- MnRhPdGa (No. 216): OFR2 conventional cell volume 220.8 Å³, number of formula units Z 4
- A15 V3Pd: hybrid DFT (HSE06) conventional cell volume 107.7 Å³, number of atoms in the cell 8
- fcc Lu: DFT-PBE conventional cell volume (4 atoms) 115.2 Å³
- Li2TlAlS4 (No. 121): r2SCAN+rVV10 conventional cell volume (16 atoms) 339.0 Å³
- La2AuI2 (No. 166): r2SCAN+D3 conventional cell volume (hexagonal axes, Z = 3) 552.3 Å³
- NaZn3 (Pm-3m): DFT-PBEsol conventional cell volume 67.84 Å³, number of formula units Z 1, volume per atom 16.96 Å³
- h-YMnO3 (No. 185): DFT (r2SCAN) conventional cell volume 371.1 Å³, number of atoms in the cell 30
- SrLuAlO4 (No. 107): DFT (r2SCAN) conventional cell volume (14 atoms) 162.5 Å³
- TiPt3Zn2 (P4/mmm): DFT (r2SCAN) conventional cell volume 87.56 Å³, number of atoms in the cell 6
- Ca3ZnO (No. 221): DFT (LDA) conventional cell volume 103.1 Å³, number of atoms in the cell 5
- MnFeNiAs (No. 63): DFT (r2SCAN) conventional cell volume (16 atoms) 215.2 Å³
- Hf11N12 (R-3m): DFT (r2SCAN) conventional cell volume (hexagonal axes) 825.2 Å³, number of atoms in the cell 69, volume per atom 11.96 Å³